At the r²SCAN with HSE06 band edges level, a Ti-for-Nb substitution in Cu6TaNbSe8 (space group F-43m) (Δμ at the growth limit of lowest defect ΔHf) (remark: further charges may be stable) shows a formation energy with the Fermi level at midgap of -0.39 eV. At the r²SCAN with HSE06 band edges level, an Ag vacancy in orthorhombic silver sulfate (Δμ at the growth limit of lowest defect ΔHf) (remark: further charges may be stable) shows a formation energy with the Fermi level at midgap of -0.12 eV. At the r²SCAN+rVV10 with HSE06 band edges level, a Pd-on-Ba antisite in BaPdS2 (space group Cmcm) (Δμ at the growth limit of lowest defect ΔHf) shows a formation energy with the Fermi level at midgap of 1.52 eV. At the r²SCAN with HSE06 band edges level, a La-for-Ca substitution in calcium selenogallate (space group Fddd) (lattice site 8a (0.12 0.12 0.12), growth environment most favourable for its incorporation) (remark: further charges may be stable) shows a formation energy with the Fermi level at midgap of 0.02 eV. At the r²SCAN with HSE06 band edges level, interstitial Si in Cu2SiSe3 (space group Cc) (in the growth that favours it most) (remark: further charges may be stable) shows a formation energy with the Fermi level at midgap of 3.11 eV. According to r²SCAN+rVV10 with HSE06 band edges, a Sn-on-S antisite in Pt2SnS6 (space group C2/m) (most favourable growth environment for this defect, position 4i, (x, y, z) = (0.32, 0, 0.42)) (remark: further charges may be stable) has a formation energy with the Fermi level at midgap of 2.08 eV. According to r²SCAN with HSE06 band edges, a Mg-for-Sc substitution in Sr6ScAl(BO3)6 (space group R-3) (Δμ at the growth limit of lowest defect ΔHf) (remark: further charges may be stable) has a formation energy with the Fermi level at midgap of -1.20 eV. According to r²SCAN with HSE06 band edges, an In-on-Ga antisite in In3GaO6 (space group R-3) (Wyckoff site 3b, x = 0, y = 0, z = 0.5, growth conditions minimizing the defect formation energy) has a formation energy with the Fermi level at midgap of 0.25 eV. According to r²SCAN with HSE06 band edges, O on As's site in AgAl3As2Se2 (space group P-4m2) (in the growth that favours it most) has a formation energy with the Fermi level at midgap of 3.06 eV. At the r²SCAN+rVV10 with HSE06 band edges level, a Cd-on-Al antisite in AgCdAlTe3 (space group Cm) (Δμ at the growth limit of lowest defect ΔHf) (remark: further charges may be stable) shows a formation energy with the Fermi level at midgap of -0.16 eV. At the r²SCAN with HSE06 band edges level, a P-on-B antisite in wurtzite boron phosphide (Δμ at the growth limit of lowest defect ΔHf) shows a formation energy with the Fermi level at midgap of 2.81 eV. At the r²SCAN with HSE06 band edges level, an O vacancy in Rb2Li14Pb3O14 (space group Immm) (8m position, fractional coordinates 0.29, 0, 0.25, growth conditions minimizing the defect's E_f) (remark: further charges may be stable) shows a formation energy with the Fermi level at midgap of 1.53 eV. At the r²SCAN with HSE06 band edges level, a Sr-for-Ag substitution in Ag2MgSnS4 (space group I-4) (Wyckoff 2c, x = 0, y = 0.5, z = 0.25, in the chemical potential limit that most favors the defect) shows a formation energy with the Fermi level at midgap of 0.91 eV. At the r²SCAN with HSE06 band edges level, Li on Ca's site in CaAgSb (space group Pnma) (in the growth that favours it most) (remark: Its formation energy is below zero at every Fermi level, so either the crystal takes up this defect in bulk, or a competing phase that would limit it isn't listed) shows a formation energy with the Fermi level at midgap of -0.37 eV. According to r²SCAN with HSE06 band edges, Cl on O's site in Lu3Ga5O12 (space group Ia-3d) (in the growth that favours it most) has a formation energy with the Fermi level at midgap of 1.54 eV. At the r²SCAN+rVV10 with HSE06 band edges level, Sn vacancy in Ag2HgSnTe2S2 (space group C2) (in the growth that favours it most) (remark: further charges may be stable) shows a formation energy with the Fermi level at midgap of 1.33 eV. According to r²SCAN+rVV10 with HSE06 band edges, an O-for-As substitution in In3AlAs4 (space group P-43m) (Δμ at the growth limit of lowest defect ΔHf) (remark: further charges may be stable) has a formation energy with the Fermi level at midgap of 3.22 eV. According to r²SCAN with HSE06 band edges, a F-for-O substitution in baryte (barium sulfate) (Wyckoff 4c, x = 0.19, y = 0.25, z = 0.55, in the chemical potential limit that most favors the defect) has a formation energy with the Fermi level at midgap of 0.46 eV. According to r²SCAN with HSE06 band edges, O vacancy in Pb4ZrTi3O12 (space group I4mm) (site 4b at 0 0.5 0.07, in the growth that favours it most) has a formation energy with the Fermi level at midgap of 0.73 eV. According to r²SCAN with HSE06 band edges, a Mg vacancy in Ba3MgSb2O9 (space group P6_3/mmc) (Δμ at the growth limit of lowest defect ΔHf) has a formation energy with the Fermi level at midgap of 1.37 eV. At the r²SCAN with HSE06 band edges level, an O vacancy in CaTiTeO6 (space group P312) (Δμ at the growth limit of lowest defect ΔHf) (remark: further charges may be stable) shows a formation energy with the Fermi level at midgap of 1.67 eV. At the r²SCAN with HSE06 band edges level, an O vacancy in V2Te2O9 (space group P2_1/c) (lattice site 4e (0.19, 0.64, 0.95), growth environment where the defect forms most readily) (remark: further charges may be stable) shows a formation energy with the Fermi level at midgap of -0.27 eV. At the r²SCAN with HSE06 band edges level, an Y-on-Sr antisite in double perovskite strontium yttrium tantalate (Δμ at the growth limit of lowest defect ΔHf) (remark: further charges may be stable) shows a formation energy with the Fermi level at midgap of -0.88 eV. At the r²SCAN with HSE06 band edges level, O on N's site in InGaN2 (space group I-42d) (in equilibrium with the phases into which the crystal would decompose) shows a formation energy with the Fermi level at midgap of -0.58 eV. According to r²SCAN with HSE06 band edges, interstitial Lu in Lu5GaS9 (space group P-1) (Δμ at the growth limit of lowest defect ΔHf) (remark: further charges may be stable) has a formation energy with the Fermi level at midgap of 0.59 eV. According to r²SCAN with HSE06 band edges, a S vacancy in Ag2Al2Se3S (space group C2) (Δμ at the growth limit of lowest defect ΔHf) has a formation energy with the Fermi level at midgap of 1.90 eV. According to r²SCAN+rVV10 with HSE06 band edges, an O vacancy in C16H14N4O6 (space group P2_1/c) (4e site (0.01, 0.25, 0.17), in equilibrium with the decomposition products of the host) has a formation energy with the Fermi level at midgap of 0.79 eV. At the r²SCAN with HSE06 band edges level, interstitial H in NaYRuH6 (space group F-43m) (Δμ at the growth limit of lowest defect ΔHf) shows a formation energy with the Fermi level at midgap of 1.12 eV. At the r²SCAN+rVV10 with HSE06 band edges level, interstitial H in Au(SeO3)Cl (space group P-1) (in equilibrium with the phases into which the crystal would decompose) shows a formation energy with the Fermi level at midgap of 0.41 eV. At the r²SCAN with HSE06 band edges level, a Sc vacancy in Ag2ScInO4 (space group P-3m1) (in equilibrium with the host's decomposition products) (remark: further charges may be stable) shows a formation energy with the Fermi level at midgap of 4.51 eV. At the r²SCAN with HSE06 band edges level, a Sr-on-Mg antisite in SrMg2N2 (space group P-3m1) (Δμ at the growth limit of lowest defect ΔHf) shows a formation energy with the Fermi level at midgap of 1.59 eV. At the r²SCAN+rVV10 with HSE06 band edges level, Ba on K's site in K3Al2As3 (space group P21/m) (site 2e at 0.95 0.25 0.58, in the growth that favours it most) (remark: further charges may be stable) shows a formation energy with the Fermi level at midgap of 0.25 eV.